Computed values

Within PBEsol, Hf2ZrPd4Ge2Si2 (space group Immm) is found to have a unit cell volume (Z = 2) of 353.2 Å³. Within PET-MAD-S 1.6 (machine-learned potential), Al2GaN3 (space group I4/mmm, #139) is found to have a cell volume of 103.6 Å³, a number of formula units Z of 2 and a volume per atom of 8.634 Å³. Sr2PdGe2 (space group C2/m, #12) was studied in r2SCAN, where its cell volume V equals 518.2 Å³, its number of atoms in the cell equals 20 and its volume per atom equals 25.91 Å³. Within PBE, FePtNi2 (space group C2/m, #12) is found to have a cell volume V (8 atoms) of 100.6 Å³. RbNaHgCl4 (space group Ama2, #40) was studied in r2SCAN+rVV10, where its conventional cell volume equals 818.4 Å³ and its number of atoms in the cell equals 28. Within PET-OMat-S (machine-learned potential), Zn2SiO4 (space group I-42m, #121) is found to have a cell volume V of 179.6 Å³ and a number of atoms in the cell of 14. Sr2SeH2 (space group P-3m1, #164) was studied in HSE06, where its unit cell volume equals 112.8 Å³ and its number of formula units Z equals 1. Within r2SCAN, La3Au3SbP2H3 (space group R3) is found to have a unit cell volume (hexagonal axes, Z = 3) of 681.5 Å³.